Computed values

When ZrFeAuIn [P4mm, no. 99] is calculated with DFT-LDA (remark: another spin order may be lower), the total magnetic moment per formula unit is 1.17 μB.
When DyFe5B2 [Immm, no. 71] is calculated with r²SCAN (remark: 4f moments left out), the net moment per formula unit is 10.60 μB.
We ran GGA-PBEsol on Ga5Al3TiO14 [P1, no. 1] and found that its net magnetic moment is 0.00 μB per formula unit.
When AgFe4MnSe8 [F-43m, no. 216] is calculated with SCAN+rVV10 (remark: not the ground state), the total spin moment is 15.39 μB per formula unit.
We ran r²SCAN on CsLuS2 [P63/mmc, no. 194] and found that its total spin moment is 0.00 μB per formula unit.
We ran optB86b-vdW on Ti3SiC2 [P63/mmc] and found that its net moment is 0.00 μB per formula unit.
When Zr12Co6Sb [Im-3, no. 204] is calculated with r²SCAN, the magnetic moment is 1.51 μB per formula unit.
When MoVSeTe3 [P3m1, no. 156] is calculated with r²SCAN+rVV10 (remark: another spin order may be lower), the net moment per formula unit is 0.98 μB.
When C2H6NiO6 [P21/c, no. 14] is calculated with r²SCAN+U+rVV10, the magnetic moment is 0.00 μB per formula unit.
We ran r²SCAN+rVV10 on CsHf3ZrN5 [R3m, no. 160] and found that its net moment is 0.00 μB per formula unit.
We ran r²SCAN on cubic Laves phase NdMg2 (remark: 4f moments left out) and found that its total magnetic moment is 0.00 μB per formula unit.
We ran TASK on CrAu2Ni [I-4m2] and found that its net moment per formula unit is 0.23 μB.